AgZnGaTe3 in Cm by HSE06 with spin-orbit coupling where it matters, at 300 K → HSE06 electron DOS mass 0.11 m0
PoI4 in #2, substitutional sulfur impurity at the iodine site (S_I) (2-fold site), 1 out of 24 by r2SCAN+D3(BJ) → substitutional energy 1.62 eV
CuBe2GaTe4 in I-4, (100) surface by r2SCAN → surface formation energy 0.72 J/m²
AcNp2F11 in #72 by r2SCAN+U → absolute local spin moment on Np including SOC 2.46 μ_B
Li3Eu2NbN4 in C2/c by r2SCAN → E_hull 55 meV atom⁻¹, cohesive energy E_c 4.50 eV per atom, crystal density 5.71 g/cm^3
Fm-3m CaS(100) on Pnma GdScO3(001) by r2SCAN+rVV10 with HSE06 band edges (remark: 4f levels left out) → valence band step from GdScO3 to CaS 0.73 eV, conduction band step from GdScO3 to CaS -2.15 eV
AgMgIn2Te4 in #42 by r2SCAN+rVV10 → main component V_zz of the EFG tensor at Ag 2.10 ×10²¹ V/m², asymmetry parameter of the electric field gradient at Ag 0.52, main component V_zz of the EFG tensor at Mg 0.47 ×10²¹ V/m², asymmetry parameter of the electric field gradient at Mg 0.22, magnitude of e²qQ/h at the Mg site 2.25 MHz, highest nuclear quadrupole resonance frequency of magnesium 0.670 MHz
P63/mmc MoS2(0001) on Pnma LaCrO3(110) by r2SCAN+rVV10 with HSE06 band edges → valence band step from LaCrO3 to MoS2 0.392 eV, conduction band step from LaCrO3 to MoS2 -2.57 eV